{"compound": "Mg2CdZnS4", "space_group": "I-42m", "method": "HSE06", "unit cell volume (16 atoms) [Å³]": 361.8}
{"compound": "Na2PtS2", "space_group": "Immm, #71", "method": "PBEsol", "unit cell volume [Å³]": 197.0, "number of atoms in the cell": 10, "volume per atom [Å³]": 19.70}
{"compound": "LaPd2Au", "space_group": "P4/mmm, #123", "method": "HSE06", "volume of the conventional unit cell (4 atoms) [Å³]": 78.16, "volume per atom [Å³]": 19.54}
{"compound": "MoW2O9", "space_group": "P-3m1", "method": "PET-OMAD-S (machine-learned potential)", "unit-cell volume (Z = 1) [Å³]": 164.8}
{"compound": "Zr10MnSnAs4", "space_group": "I422, #97", "method": "PBE", "volume of the unit cell (Z = 2) [Å³]": 636.8}
{"compound": "In2AsS", "space_group": "P4/mmm", "method": "r2SCAN", "cell volume (Z = 1) [Å³]": 89.44}
{"compound": "In6As2Se5S", "space_group": "Pmm2, #25", "method": "r2SCAN+rVV10", "cell volume [Å³]": 404.5, "number of formula units Z": 1, "volume per atom [Å³]": 28.89}
{"compound": "Sc2AuO2", "space_group": "I4/mmm", "method": "MACE-MPA-0 (machine-learned potential)", "remark": "doubtful: it relaxed to a cell whose proportions differ from the given one's by over 8%", "volume of the conventional unit cell [Å³]": 155.1, "number of formula units Z": 2}
{"compound": "SnTaNbS6", "space_group": "Cm, #8", "method": "r2SCAN", "unit cell volume (18 atoms) [Å³]": 437.8, "volume per atom [Å³]": 24.32}
{"compound": "Sn3GeSi10", "space_group": "R3m, #160", "method": "PBEsol", "cell volume (hexagonal axes) [Å³]": 966.4, "number of atoms in the cell": 42}
{"compound": "CrSnSe4", "space_group": "C2/m, #12", "method": "r2SCAN+rVV10", "unit cell volume [Å³]": 280.4, "number of formula units Z": 2}
{"compound": "MgPtAu4", "space_group": "P-6, #174", "method": "r2SCAN", "volume of the unit cell (Z = 1) [Å³]": 101.9, "volume per atom [Å³]": 16.99}
{"compound": "TiGa3N4", "space_group": "Pm-3m, #221", "method": "PBE", "conventional cell volume [Å³]": 79.60, "number of atoms in the cell": 8}
{"compound": "Al4PAsSb2", "space_group": "R3m, #160", "method": "r2SCAN", "unit cell volume (hexagonal axes) [Å³]": 610.2, "number of formula units Z": 3}
{"compound": "Co3Ge", "space_group": "Pm-3m, #221", "method": "r2SCAN", "remark": "doubtful: the cells may be in different spin or electronic states, so their differences needn't come from the stated change", "unit cell volume (4 atoms) [Å³]": 46.41}
{"compound": "KLiCo2Cl6", "space_group": "C2/c, #15", "method": "r2SCAN+U+rVV10", "volume of the conventional unit cell [Å³]": 964.8, "number of atoms in the cell": 40}